Formula, Space group, System, Method, Remark, Result
Hf-Pd-Ga compound HfPd6Ga, P4/mmm, -, r²SCAN, -, "absorption cross section per particle volume (C_abs/V) for a small sphere immersed in water, 400 to 700 nm 9.8 μm²/μm³; absorption cross section per particle volume (C_abs/V) for a small sphere immersed in water, 700 to 1350 nm 3.4 μm²/μm³"
CsYN4H8, C2/c, -, r²SCAN, -, shortest N–H bond length 1.02 Å; shortest Y–N bond length 2.36 Å; shortest Cs–N bond length 3.23 Å
Pr-Ni-In compound Pr5Ni6In11, Cmmm, -, r²SCAN, -, bulk modulus B_0 83 GPa
diamond cubic Si, -, Ge_{Si}–Zn_{Si} pair, r²SCAN, -, trap level E_t − E_v (−/0) 0.19 eV; trap level E_t − E_v (2−/−) 0.48 eV
I-42d CuGaSe2(110) on P-4m2 InGaP2(100) [zincblende (110)], -, -, HSE, not checked against measurements, valence band offset ΔE_v (positive if lower in InGaP2) 0.13 eV; conduction band offset ΔE_c (positive if lower in InGaP2) -0.29 eV
I-42d SiO2(110) on R-3m Sb2Te2Se(0001), -, -, r2SCAN+rVV10, -, shortest interatomic distance across the interface 2.59 Å
Hf-Zr-Zn compound HfZrZn, I4mm, -, r²SCAN, -, absolute value of the nuclear quadrupole coupling constant of zirconium 2.27 MHz; Zr NQR frequency ν_NQR (highest line) 0.682 MHz; EFG tensor eigenvalue V_zz for Zn -1.12 ×10²¹ V/m²; EFG asymmetry parameter η at the Zn site 0.00; absolute value of the nuclear quadrupole coupling constant of zinc 3.30 MHz; Zn NQR frequency ν_NQR (highest line) 0.990 MHz
thorium nickel silicide ThNiSi, I4_1md, -, r²SCAN, -, Fermi-level DOS projected onto Th 6d orbitals (per eV per Th atom) 0.93; Fermi-level DOS projected onto Th 5f orbitals (per eV per Th atom) 0.24; Fermi-level DOS projected onto Ni 3d orbitals (per eV per Ni atom) 0.46; Fermi-level DOS projected onto Si 3p orbitals (per eV per Si atom) 0.41
Co-Sn compound CoSn2, Fm-3m, -, r²SCAN, -, unscreened Drude ħω_p 5.32 eV; lowest bulk plasmon energy 15.47 eV; solar-weighted absorptance of an optically thick sample 46 %; T_vis of a 10 nm film 19 %; average imaginary part of the interband relative permittivity (800–2500 nm) 14
Mg2OSe, Pmmn, "H_{i} center, defect formation energy minimized over growth conditions", r2SCAN with HSE06 band edges, -, energy of formation for net charge +1 with the electron chemical potential at the VBM 0.62 eV; energy of formation for net charge 0 with the electron chemical potential at the VBM 3.23 eV; energy of formation for net charge -1 with the electron chemical potential at the VBM 4.97 eV
a-Ge0.5Ta0.5O2.25, -, -, r2SCAN+rVV10, a learned potential made the glass, isochoric specific heat capacity from harmonic phonons at 100 K 0.155 J/g·K; isochoric specific heat capacity from harmonic phonons at 150 K 0.226 J/g·K; isochoric specific heat capacity from harmonic phonons at 200 K 0.282 J/g·K; isochoric specific heat capacity from harmonic phonons at 250 K 0.325 J/g·K; isochoric specific heat capacity from harmonic phonons at 300 K 0.358 J/g·K; isochoric specific heat capacity from harmonic phonons at 400 K 0.403 J/g·K
iron aluminum boride Fe6Al2B, P-62m, "(10-10) surface, Fe termination above Al", r²SCAN, -, vertical relaxation of surface iron (negative towards the centre of the slab) -0.10 Å